Simulation summary

TlLa5Te8 [No. 82] | r²SCAN | electron density-of-states effective mass 0.789 m0 | electron effective mass in the lightest direction 0.82 m0 | maximum directional electron effective mass 1.16 m0 | energy separation to the next conduction band at the CBM 0.14 eV | valence-band DOS effective mass 2.019 m0 | hole effective mass in the lightest direction 0.684 m0
Rb2NaTlBr6 [No. 225] | r2SCAN+rVV10 | electron density-of-states effective mass 0.30 m0 | electron effective mass in the lightest direction 0.32 m0 | maximum directional electron effective mass 0.32 m0 | energy separation to the next conduction band at the CBM 3.72 eV | valence-band DOS effective mass 6.98 m0 | hole effective mass in the lightest direction 1.84 m0
CaAuAsO4 [Cmcm] | r²SCAN | electron density-of-states effective mass 0.55 m0 | electron effective mass in the lightest direction 0.23 m0 | maximum directional electron effective mass 1.07 m0 | energy separation to the next conduction band at the CBM 2.16 eV | valence-band DOS effective mass 2.79 m0 | hole effective mass in the lightest direction 0.65 m0
ICl3 [No. 2] | r2SCAN+rVV10 | electron density-of-states effective mass 2.88 m0 | electron effective mass in the lightest direction 0.46 m0 | maximum directional electron effective mass 9.22 m0 | energy separation to the next conduction band at the CBM 0.58 eV | valence-band DOS effective mass 2.25 m0 | hole effective mass in the lightest direction 1.11 m0
sulvanite-type Cu3TaTe4 | r2SCAN+rVV10 | electron density-of-states effective mass 2.35 m0 | electron effective mass in the lightest direction 1.00 m0 | maximum directional electron effective mass 1.00 m0 | energy separation to the next conduction band at the CBM 0.52 eV | valence-band DOS effective mass 1.19 m0 | hole effective mass in the lightest direction 0.57 m0
CdCl2 [Pnnm] | r2SCAN+D4 | electron density-of-states effective mass 0.36 m0 | minimum energy separation to the next conduction band for states near the CBM 2.83 eV | electron effective mass in the lightest direction 0.33 m0 | maximum directional electron effective mass 0.43 m0 | energy separation to the next conduction band at the CBM 3.01 eV | valence-band DOS effective mass 5.18 m0
DyCrO3 [Pnma] | r2SCAN+U | electron density-of-states effective mass 3.88 m0 | minimum energy separation to the next conduction band for states near the CBM 0.00 eV | electron effective mass in the lightest direction 1.20 m0 | maximum directional electron effective mass 1.65 m0 | energy separation to the next conduction band at the CBM 0.03 eV | valence-band DOS effective mass 7.65 m0
TlCuZrSe3 [Cmcm] | r²SCAN | electron density-of-states effective mass 1.20 m0 | electron effective mass in the lightest direction 0.27 m0 | maximum directional electron effective mass 4.34 m0 | energy separation to the next conduction band at the CBM 0.21 eV | valence-band DOS effective mass 1.17 m0 | hole effective mass in the lightest direction 0.23 m0